Computed values

| compound | space group | theory | result |
|---|---|---|---|
| Sr2Zn2HgAl | P-6m2, hexagonal | GGA-PBEsol | volume of the unit cell (Z = 1) 153.6 Å³ |
| InTaSe2 | P-6m2, hexagonal | r²SCAN | unit cell volume (4 atoms) 95.48 Å³ |
| Ti3Se | Cmcm, orthorhombic | MACE-MPA-0 (machine-learned potential) | unit-cell volume (16 atoms) 262.7 Å³ |
| LiLa2RuO6 | R-3, rhombohedral | r2SCAN+rVV10 | unit cell volume (hexagonal axes, 30 atoms) 357.3 Å³; volume per atom 11.91 Å³ |
| SnB2O3F2 | P31m, trigonal | r2SCAN+rVV10 | volume of the unit cell 81.78 Å³; number of atoms in the cell 8 |
| Ca2Zn3Ga | Cm, monoclinic | r²SCAN | unit cell volume 248.6 Å³; number of atoms in the cell 12 |
| aluminum antimonide (AlSb) | Cmcm, orthorhombic | SG4 | unit cell volume (8 atoms) 179.6 Å³ |
| Y2AuGa3 | P3m1, trigonal | r²SCAN | unit cell volume 124.4 Å³; number of formula units Z 1 |
| Sr2WO5 | C2, monoclinic | MACE-MPA-0 (machine-learned potential) | unit-cell volume 285.1 Å³; number of formula units Z 2 |
| Sc3As2 | R-3m, rhombohedral | HSE12s | volume of the unit cell (hexagonal axes, Z = 3) 342.1 Å³ |
| TiRh4Zn2Ge | P4/mmm, tetragonal | r2SCAN+D3(BJ) | volume of the unit cell 107.1 Å³; number of atoms in the cell 8 |
| SrNiF6 | R-3m, rhombohedral | HSE | cell volume (hexagonal axes) 297.4 Å³; number of atoms in the cell 24; volume per atom 12.39 Å³ |
| NaLuZn2F8 | I422, tetragonal | r²SCAN | volume of the unit cell 288.2 Å³; number of atoms in the cell 24 |
| CaAgSi | Imm2, orthorhombic | r²SCAN | cell volume (Z = 4) 246.4 Å³; volume per atom 20.53 Å³ |
| ZnTiWO6 | R3, rhombohedral | r²SCAN | unit cell volume (hexagonal axes) 310.2 Å³; number of formula units Z 3 |
| antimony nitride (SbN) | C2/m, monoclinic | PET-OMat-S+D3(BJ) (machine-learned potential) | volume of the unit cell (8 atoms) 245.3 Å³; volume per atom 30.66 Å³ |
| L12 ScIr3 | - | PET-MAD-S 1.6 (machine-learned potential) | cell volume V (Z = 1) 60.46 Å³ |
| AlCu | P-6m2, hexagonal | DFT-LDA | unit cell volume (Z = 1) 25.56 Å³ |
| indium monoxide (InO) | Immm, orthorhombic | PET-OMat-S (machine-learned potential) | volume of the unit cell 151.8 Å³; number of formula units Z 4 |
| Pb4SSeTe2 | R-3m, rhombohedral | PET-MAD-S 1.6 (machine-learned potential) | volume of the conventional unit cell (hexagonal axes) 757.7 Å³; number of formula units Z 3 |
| Ga3AlN3P | P3m1, trigonal | DFT-LDA | cell volume V (8 atoms) 103.7 Å³ |
| Ge2SiN4 | I-42d | PET-OMAD-S (machine-learned potential) | volume of the unit cell 299.9 Å³; number of formula units Z 4 |
| SrAlSn3 | I4mm, tetragonal | SOGGA11 | cell volume (Z = 2) 304.3 Å³ |
| B2 AuZn | Pm-3m | r²SCAN | cell volume 31.49 Å³; number of atoms in the cell 2 |
| In6GaAs7 | R3m, rhombohedral | LAK | cell volume (hexagonal axes) 1224 Å³; number of atoms in the cell 42; volume per atom 29.13 Å³ |
| SnCF8 | Pc, monoclinic | r²SCAN | volume of the unit cell 295.8 Å³; number of atoms in the cell 20 |
| fcc platinum hydride | - | AM05 | volume of the unit cell (8 atoms) 70.94 Å³ |
| RbGeBi | P63mc, hexagonal | r²SCAN | conventional cell volume (Z = 2) 218.0 Å³ |
| CaYZn | Cm, monoclinic | HISS+SOC | volume of the unit cell 173.8 Å³; number of atoms in the cell 6 |
| Ca5Si3 | I4/mcm, tetragonal | r²SCAN | unit cell volume 862.4 Å³; number of atoms in the cell 32 |
| La2AsPO8 | I-4, tetragonal | r²SCAN | unit cell volume (Z = 2) 308.7 Å³; volume per atom 12.86 Å³ |
| GaB4N4Sb | Imm2, orthorhombic | r2SCAN+SOC | volume of the unit cell (20 atoms) 186.2 Å³ |